DFT-r2SCAN predicts that SrMnFeAs2 (I-4m2) has a field gradient Vzz (Sr) of 2.40 ×10²¹ V/m², a field gradient's asymmetry (Sr) of 0.20, a quadrupole coupling size (Sr) of 17.7 MHz, a highest NQR line (Sr) of 2.94 MHz, a field gradient Vzz (Mn) of 3.47 ×10²¹ V/m² and a field gradient's asymmetry (Mn) of 0.10.
DFT-r2SCAN gives Ca4 Ir1 O6 (R-3c) a permittivity at 633 nm (ε1) of 5.2 and a permittivity at 633 nm (ε2) of 0.00.
DFT-r2SCAN gives Ir1 Zn15 (P-6m2) a mean Bader basin volume (Ir) of 20.2 Å³ and a mean Bader basin volume (Zn) of 13.5 Å³.
r²SCAN+rVV10 gives As1 Sb1 Sr3 (P2_1/c) a gap slope with pressure of 41.4 meV/GPa, a calculated gap slope with log volume of -1.37 eV, a calculated least direct gap slope with log volume of -1.37 eV and a hydrostatic bulk modulus of 33.0 GPa.
DFT-r2SCAN gives Ga1 S3 Sc4 (I4/mmm) an interband ε2 (0.5 eV) of 26, an interband ε2 (0.75 eV) of 16, an interband ε2 (1 eV) of 19, an interband ε2 (1.25 eV) of 19, an interband ε2 (1.5 eV) of 17 and an interband ε2 (2 eV) of 12.
DFT-r2SCAN predicts that Pd6 Pt1 Ta1 (I4/mmm) has a plasma frequency of 3.71 eV, a rms Fermi velocity of 4.64 ×10⁵ m/s, a resistivity times mean free path of 18.1 ×10⁻¹⁶ Ω m², a lowest plasma frequency of 3.38 eV, a highest plasma frequency of 3.86 eV and a resistivity times mean free path along best axis of 16.7 ×10⁻¹⁶ Ω m².
DFT-r2SCAN predicts that Cl1 F2 Ge1 K1 (P2_1/m) has an electron mass (along a) of 1.3 m_e, an electron mass (along b) of 2.5 m_e and an electron mass (normal to the ab plane) of 13 m_e.
r²SCAN+rVV10 gives Ba4NTe2 (I4/mmm) a states at the Fermi level per eV per atom of its element (Ba 5d) of 0.73, a states at the Fermi level per eV per atom of its element (N 2p) of 0.039, a states at the Fermi level per eV per atom of its element (Te 5s) of 0.018 and a states at the Fermi level per eV per atom of its element (Te 5p) of 0.062.
DFT-HSE06 gives Nb on Hf's site in Bi6HfO8(PO4)2 (C2) (remark: further charges may be stable) a transition level above valence band (+1/0) of 3.17 eV, a transition level below conduction band (+1/0) of 0.95 eV, a transition level above valence band (0/-3) of 4.02 eV and a transition level below conduction band (0/-3) of 0.10 eV.
DFT-r2SCAN gives Ge3 Zn1 Zr5 (P6_3/mcm) a resistivity times mean free path along worst axis of 32.8 ×10⁻¹⁶ Ω m².
r²SCAN+rVV10 predicts that manganese selenide (100) [Fm-3m] covered by lanthanum aluminate (01-12) [R-3c] has a shortest distance across of 1.98 Å.
r²SCAN with HSE06 band edges gives the point defect Fe_{Mg} in Mg1 O5 Te2 (Pbcn) (remark: further charges may be stable) a zero phonon line (electron capture at charge +1) of 1.83 eV, a relaxation energy (electron capture at charge +1) of 0.69 eV, a mean phonon energy (electron capture at charge +1) of 61 meV and a lower bound on the Huang Rhys factor (electron capture at charge +1) of 11.3.
DFT-r2SCAN predicts that Nb3 O6 Ti1 (R-3) (temperature: 300) has a lattice thermal conductivity in its best direction at 300 K by the Boltzmann equation in r2SCAN of 13.49 W/(m K), a mean lattice thermal conductivity with one isotope of each element at 300 K by the Boltzmann equation in r2SCAN of 12.13 W/(m K), a share of the heat-carrying phonons' scattering that is by four-phonon collisions at 300 K by the Boltzmann equation in r2SCAN of 2.6 %, a free path beyond which half of the heat is carried at 300 K by the Boltzmann equation in r2SCAN of 105.0 nm, a lattice thermal conductivity along a at 300 K by the Boltzmann equation in r2SCAN of 11.42 W/(m K) and a lattice thermal conductivity along b at 300 K by the Boltzmann equation in r2SCAN of 11.42 W/(m K).
DFT-r2SCAN predicts that ZrNbW4 (F-43m) has a density of states within about 0.2 eV of the Fermi level of 0.447 states/eV per atom, a Drude plasma energy (mean over directions) of 4.931 eV and a resistivity times mean free path, ρλ (mean over directions) of 13.14 10⁻¹⁶ Ω m².
DFT-r2SCAN predicts that Dy1 Ge2 Ni1 (Cmcm) has a field gradient Vzz (Ni) of -1.07 ×10²¹ V/m², a field gradient's asymmetry (Ni) of 0.09, a quadrupole coupling size (Ni) of 4.21 MHz and a highest NQR line (Ni) of 2.11 MHz.
DFT (LDA) predicts that Co4 Cu1 Pt5 (P4/mmm) ((001) in-plane biaxial strain of +3%, no out-of-plane cell relaxation) has an energy relative to the unstrained cell of 39.77 meV/atom and a mean in-plane stress, positive in tension of 15.31 GPa.